First-principles data

Compound, Symmetry, Functional, Result
AlB₂Mn₅Nb₂, "P4/mbm, No. 127", r²SCAN, energy above the hull (EAH) 101 meV atom⁻¹; E_coh per atom 4.81 eV per atom; N(EF) 0.35 per eV per atom; Sommerfeld constant without mass enhancement 8.2 mJ/(mol K²); mass density 7.16 g/cm³
Sc₄Se₈Y₃, "C2/m, No. 12", r²SCAN, energy above the hull (EAH) 28 meV atom⁻¹; E_coh per atom 5.22 eV per atom; N(EF) 0.47 per eV per atom; Sommerfeld constant without mass enhancement 16.7 mJ/(mol K²); mass density 5.12 g/cm³
Co₄Hf₅Mn, "P4/mmm, No. 123", r²SCAN, energy above the hull (EAH) 27 meV atom⁻¹; E_coh per atom 5.73 eV per atom; N(EF) 0.45 per eV per atom; Sommerfeld constant without mass enhancement 10.7 mJ/(mol K²); mass density 12.44 g/cm³; DFT+SOC formation energy -0.343 eV per atom
Ag₈P, "I4/mmm, No. 139", r²SCAN, energy above the hull (EAH) 95 meV atom⁻¹; E_coh per atom 2.84 eV per atom; N(EF) 0.27 per eV per atom; Sommerfeld constant without mass enhancement 5.67 mJ/(mol K²); mass density 9.64 g/cm³